DFT results

When α-PbO in P4/nmm (+1% uniaxial strain along [110]) is calculated with r2SCAN+rVV10, the strain energy per atom is 0.774 meV/atom and the uniaxial stress σ (positive in tension) is 1.238 GPa.

We ran PET-OMAD-S (machine-learned potential) on HfSiC$_{2}$ in Pmc2$_{1}$, No. 26 (-3.6% biaxial strain in the (001) plane, other dimensions held) and found that its strain energy per atom is 53.72 meV/atom and its average of the two in-plane principal stresses (tension taken as positive) is -20.69 GPa.

When Sc$_{5}$GaN$_{6}$ in C2/m, No. 12 (+2% biaxial strain in the (001) plane) is calculated with PBEsol, the strain energy per atom is 12.52 meV/atom and the average of the two in-plane principal stresses (tension taken as positive) is 9.062 GPa.

When zinc-blende CdSe in F-43m (+2.25% uniaxial strain along [111], other dimensions held) is calculated with PET-OMAD-S (machine-learned potential), the strain energy per atom is 3.539 meV/atom and the uniaxial stress σ (positive in tension) is 1.775 GPa.

When a two-dimensional (2D) nanosheet of PbI$_{2}$ (-0.5% biaxial strain in its plane) is calculated with PET-OMat-S (machine-learned potential), the strain energy per atom is 0.176 meV/atom and the avg. in-plane σ$_{2D}$ (tension > 0) is -0.090 N/m.

When ordered In$_{0.5}$Ga$_{0.5}$S$_{0.75}$Se$_{0.25}$ in R3m, No. 160 (+2% biaxial strain in the (0001) plane) is calculated with rVV10, the strain energy per atom is 5.591 meV/atom and the average of the two in-plane principal stresses (tension taken as positive) is 1.675 GPa.

When IrCo$_{2}$ in P$\bar{3}$m1, No. 164 (+0.8% biaxial strain in the (0001) plane) is calculated with MACE-MPA-0 (machine-learned potential), the strain energy per atom is 2.810 meV/atom and the average of the two in-plane principal stresses (tension taken as positive) is 4.432 GPa.

We ran PET-OMat-S (machine-learned potential) on ordered MgHfSb$_{0.5}$As$_{0.5}$ in Cmcm, No. 63 (-0.5% biaxial strain in the (001) plane) and found that its strain energy per atom is 0.532 meV/atom and its average of the two in-plane principal stresses (tension taken as positive) is -0.779 GPa.

We ran r2SCAN on 2H-SrNiO$_{3}$ (+3% uniaxial strain along [1-100], other dimensions held) and found that its strain energy per atom is 5.889 meV/atom and its uniaxial stress σ (positive in tension) is 5.074 GPa.

We ran AM05 on HfSiO$_{4}$ in F$\bar{4}$3m, No. 216 (-1.2% uniaxial strain along [110]) and found that its strain energy per atom is 0.675 meV/atom and its uniaxial stress σ (positive in tension) is -0.779 GPa.

We ran optB88-vdW on chalcopyrite-type ZnSnSb$_{2}$ (-0.75% biaxial strain in the (110) plane) and found that its strain energy per atom is 0.934 meV/atom and its average of the two in-plane principal stresses (tension taken as positive) is -0.623 GPa.

When HgGa$_{4}$As$_{4}$Se in R3m, No. 160 (+1.2% uniaxial strain along [1-100]) is calculated with r2SCAN, the strain energy per atom is 1.010 meV/atom and the uniaxial stress σ (positive in tension) is 1.187 GPa.

When ordered Ga$_{0.5}$Al$_{0.5}$N in Pmmn, No. 59 (+4.5% shear strain between [010] and [001]) is calculated with PBEsol, the strain energy per atom is 14.33 meV/atom and the shear stress is 11.52 GPa.

We ran MACE-MPA-0 (machine-learned potential) on TiWAl$_{10}$ in P312, No. 149 (+1.5% biaxial strain in the (0001) plane, other dimensions held) and found that its strain energy per atom is 5.949 meV/atom and its average of the two in-plane principal stresses (tension taken as positive) is 3.909 GPa.

When ordered Cd$_{0.8}$Hg$_{0.2}$Te$_{0.4}$Se$_{0.6}$ in Cm, No. 8 (-1.5% biaxial strain in the (100) plane) is calculated with PBEsol, the strain energy per atom is 3.406 meV/atom and the average of the two in-plane principal stresses (tension taken as positive) is -1.106 GPa.

When ordered LiMg$_{0.5}$Zn$_{0.5}$N in R3m, No. 160 (+1.5% shear strain between [11-20] and [1-100]) is calculated with PET-MAD-S 1.6+D3(BJ) (machine-learned potential), the strain energy per atom is 0.724 meV/atom and the shear stress is 1.580 GPa.

We ran PET-MAD-S 1.6 (machine-learned potential) on ordered Sn$_{0.2}$Si$_{0.8}$ in I$\bar{4}$m2, No. 119 (-2% biaxial strain in the (001) plane) and found that its strain energy per atom is 7.352 meV/atom and its average of the two in-plane principal stresses (tension taken as positive) is -2.624 GPa.

When LiHg$_{2}$BSe$_{4}$ in I$\bar{4}$, No. 82 (-1.5% biaxial strain in the (001) plane) is calculated with WC, the strain energy per atom is 2.305 meV/atom and the average of the two in-plane principal stresses (tension taken as positive) is -1.031 GPa.

When ordered CdS$_{0.5}$Se$_{0.5}$ in P$\bar{4}$m2, No. 115 (+3% biaxial strain in the (110) plane) is calculated with PBEsol, the strain energy per atom is 6.276 meV/atom and the average of the two in-plane principal stresses (tension taken as positive) is 1.254 GPa.

We ran r2SCAN on InAl2PAs2 in P3m1 (+2% uniaxial strain along [0001]) and found that its strain energy per atom is 3.857 meV/atom and its uniaxial stress σ (positive in tension) is 2.614 GPa.

We ran EAM (force field) on gamma-TiCu (+1.5% shear strain between [001] and [100]) and found that its strain energy per atom is 0.736 meV/atom and its shear stress is 1.097 GPa.

We ran PET-OMat-S (machine-learned potential) on MgSiO$_{3}$ in Ibam, No. 72 (+3.38% shear strain between [001] and [010]) and found that its strain energy per atom is 2.634 meV/atom and its shear stress is 1.718 GPa.

We ran PET-OMat-S (machine-learned potential) on SrCu$_{2}$SiS$_{3}$Se in P1, No. 1 (+1.6% biaxial strain in the (001) plane, other dimensions held) and found that its strain energy per atom is 4.513 meV/atom and its average of the two in-plane principal stresses (tension taken as positive) is 1.974 GPa.

We ran SevenNet-l3i5 (machine-learned potential) on LiLa$_{2}$RuO$_{6}$ in C2/m, No. 12 (-2.4% biaxial strain in the (001) plane) and found that its strain energy per atom is 8.306 meV/atom and its average of the two in-plane principal stresses (tension taken as positive) is -4.541 GPa.

We ran PET-OMat-S (machine-learned potential) on ordered Ga$_{0.75}$Al$_{0.25}$N in R3m, No. 160 (+1.6% uniaxial strain along [11-20], other dimensions held) and found that its strain energy per atom is 3.184 meV/atom and its uniaxial stress σ (positive in tension) is 5.442 GPa.

When SrCO$_{3}$ in R3m, No. 160 (+2% uniaxial strain along [1-100], other dimensions held) is calculated with r2SCAN+D3(BJ)-ATM, the strain energy per atom is 2.427 meV/atom and the uniaxial stress σ (positive in tension) is 2.988 GPa.

When ordered In$_{0.8}$Ga$_{0.2}$As$_{0.2}$Sb$_{0.8}$ in Imm2, No. 44 (+1.6% biaxial strain in the (001) plane, other dimensions held) is calculated with r2SCAN (remark: doubtful), the strain energy per atom is 5.162 meV/atom.

When alpha-cristobalite GeO$_{2}$ in P4$_{1}$2$_{1}$2, No. 92 (+2% biaxial strain in the (110) plane) is calculated with PET-OMAD-S (machine-learned potential), the strain energy per atom is 1.452 meV/atom and the average of the two in-plane principal stresses (tension taken as positive) is 0.783 GPa.

When Ta$_{4}$AlW$_{5}$ in P4/mmm, No. 123 (+1% biaxial strain in the (001) plane, other dimensions held) is calculated with SevenNet-0 (machine-learned potential), the strain energy per atom is 5.350 meV/atom and the average of the two in-plane principal stresses (tension taken as positive) is 5.018 GPa.

When FeCoB$_{2}$ in Amm2, No. 38 (+3% biaxial strain in the (100) plane, other dimensions held) is calculated with PET-OMat-S (machine-learned potential), the strain energy per atom is 24.74 meV/atom and the average of the two in-plane principal stresses (tension taken as positive) is 15.57 GPa.

When cubic AlN in F$\bar{4}$3m, No. 216 (+1.5% uniaxial strain along [001]) is calculated with PBEsol, the strain energy per atom is 1.313 meV/atom and the uniaxial stress σ (positive in tension) is 2.786 GPa.

We ran r2SCAN+D3(BJ) on ordered WS$_{0.5}$SeTe$_{0.5}$ in P3m1, No. 156 (-0.8% biaxial strain in the (0001) plane) and found that its strain energy per atom is 2.032 meV/atom and its average of the two in-plane principal stresses (tension taken as positive) is -1.917 GPa.